r²SCAN+rVV10 predicts that C7H5BiMoO2 in C2/c has a Mo 4d orbital occupancy per atom of 5.1, a band center ε_4d − E_VBM of occupied Mo states of -2.25 eV, a H 1s orbital occupancy per atom of 0.7, a band center ε_1s − E_VBM of occupied H states of -7.24 eV, a C 2p orbital occupancy per atom of 2.7 and a band center ε_2p − E_VBM of occupied C states of -5.70 eV.

r²SCAN predicts that ZrTiZnAl in P4mm has a plasma frequency of 3.81 eV, a root-mean-square Fermi velocity of 4.07 ×10⁵ m/s, a ρλ of 14.5 ×10⁻¹⁶ Ω m², a smallest principal plasma frequency of 2.47 eV, a ħω_p (max) of 4.33 eV and a product of resistivity and electron mean free path along the most favourable axis of 11.5 ×10⁻¹⁶ Ω m².

r²SCAN gives ZrZn8 in I4/mmm a CIE 1976 lightness of 83, a CIELAB a* of 0.00, a CIELAB yellow-blue coordinate b* of 0.00 and a C*ab of 0.00.

r²SCAN predicts that CsCu5Se3 in Pmma has a convex hull distance ΔE_hull of 10 meV atom⁻¹, an atomisation energy per atom of 3.50 eV atom⁻¹ and a mass density of 6.16 g/cm^3.

r²SCAN predicts that C on Si's site next to a vacancy of Si in β-Si3N4 in P63/m (remark: C_Si–v_Si(-4) may not be converged; C_Si–v_Si can rearrange into a lower defect; v_Si(-4) may not be converged; v_Si can rearrange into a lower defect) has a complex binding energy for C_Si^{0} + v_Si^{4-} -> (C_Si-v_Si)^{4-} (> 0 is attractive) of 1.02 eV.

r²SCAN+rVV10 predicts that a Cs2SiS3(010) slab in C2/m has a surface energy γ of 0.2 J/m2.

the study of a defect (r²SCAN+rVV10, against HSE06's band edges) gives an Al interstitial (Al_i) in As2Se2S in C2/m an E_form (mid-gap Fermi level, growth conditions favoring the defect) of 2.55 eV and a formation energy of the interstitial with the Fermi level at midgap, referenced to the pure element of -0.18 eV.

r²SCAN+rVV10 predicts that rhombohedral AgBiSe2 in R-3m has a rigidity modulus of 22 GPa and a Young's modulus (Y) of 60 GPa.

r²SCAN predicts that InAsO4·H2O in P-1 (absolute temperature 300 K) has a third- to second-order force ratio F3/F2 in percent at classical thermal displacements of 18.

r²SCAN+rVV10 gives YInSeS in P-6m2 an rms displacement of S along c at 298 K of 0.104 Å and a u_rms of S perpendicular to c at 298 K of 0.101 Å.

r²SCAN predicts that Sr5Zr3F22 in P2_12_12 has an electron DOS mass mde of 21 mₑ, a conduction-band effective DOS at 300 K of 2.4e+21 cm⁻³, an energy separation to the next conduction band of 0.00 eV, a valence-band hole effective mass of 24 mₑ, an effective hole mass for density of states calculations of 15 mₑ and an effective density of states in the valence band at 300 K of 1.4e+21 cm⁻³.

r²SCAN+rVV10 shifted to the HSE06 gap predicts that CsRbPb2As2 in P3m1 has a theoretical absorption onset energy minus bandgap of 0.17 eV, a direct absorption onset at α = 10 μm⁻¹ of 1.65 eV, a linear absorption coefficient (direct transitions, 589 nm) of 23 per μm and a theoretical maximum power conversion efficiency of a 0.5 μm thick solar cell from direct absorption of 19.6 %.

r²SCAN+rVV10 predicts that C20H24As2Cl2O4S4 in P-1 has a Cl 3p orbital occupancy per atom of 5.4 and a band center ε_3p − E_VBM of occupied Cl states of -3.13 eV.

dielectric-dependent PBE0 predicts that a-Si0.7B0.3O1.85 on a GaN substrate (remark: a learned potential made the glass) has a theoretical gate dielectric bandgap of 10.275 eV.

r²SCAN+rVV10 gives RbHgSbSe3 in P2_1/c a bulk-to-shear modulus ratio of 1.65, a P-wave velocity VP of 2.44 km/s, a vt of 1.41 km/s, a vm of 1.57 km/s, a Debye characteristic temperature of 149 K and a κL,min of 0.30 W m⁻¹ K⁻¹.

r²SCAN predicts that the vacancy-vacancy pair (VO–VHf) in baddeleyite-type HfO2 (remark: the host may rearrange around v_Hf–v_O(0)) has a metastable (−/0) level relative to the valence band maximum of 0.94 eV.